Computed values

r2SCAN run on YGe3N5 (P212121) finished: unit-cell volume = 465.1 Å³, number of formula units Z = 4
LDA run on Sr2BiSbO6 (R-3, rhombohedral) finished: unit cell volume (hexagonal axes) = 426.8 Å³, number of atoms in the cell = 30
r2SCAN-L run on Mo (molybdenum) (Fm-3m, cubic) finished: cell volume V (4 atoms) = 64.23 Å³
r2SCAN run on LiBiPt2O4 (P4/nmm) finished: conventional cell volume = 208.0 Å³, number of formula units Z = 2
PBEsol run on cubic potassium bismuthide finished: unit cell volume (Z = 4) = 616.6 Å³
PET-OMAD-S (machine-learned potential) run on InSc3N4 (Cmmm, orthorhombic) finished: volume of the unit cell = 183.9 Å³, number of atoms in the cell = 16
PBEsol run on Pb3SnO (Pm-3m) finished: unit cell volume (5 atoms) = 124.8 Å³
r2SCAN+rVV10 run on InV2O6 (C2/m, monoclinic) finished: volume of the unit cell = 203.4 Å³, number of formula units Z = 2
r2SCAN run on Ca4SnGeTe6 (C2/m) finished: unit-cell volume = 762.3 Å³, number of formula units Z = 2, volume per atom = 31.76 Å³
r2SCAN run on GaAlB2As4 (Ima2) finished: unit cell volume = 582.3 Å³, number of atoms in the cell = 32, volume per atom = 18.20 Å³
PBEsol run on Ag2HfCl6 (R-3, rhombohedral) finished: unit cell volume (hexagonal axes, 27 atoms) = 656.9 Å³, volume per atom = 24.33 Å³
PET-MAD-S 1.6 (machine-learned potential) run on Zn2SnSe4 (P-42m, tetragonal) finished: cell volume (7 atoms) = 179.4 Å³
PBE+U run on Ba2CoMnO5 (Ima2) finished: unit cell volume = 533.9 Å³, number of atoms in the cell = 36
PBE run on NdMn6Pb6 (Immm, orthorhombic) finished: cell volume V = 559.0 Å³, number of atoms in the cell = 26, volume per atom = 21.50 Å³
r2SCAN run on VMn3Ga2C2 (P3m1, trigonal) finished: conventional cell volume = 92.16 Å³, number of atoms in the cell = 8
PBEsol run on LaY3Ag4O4 (I4mm) finished: volume of the unit cell (24 atoms) = 443.1 Å³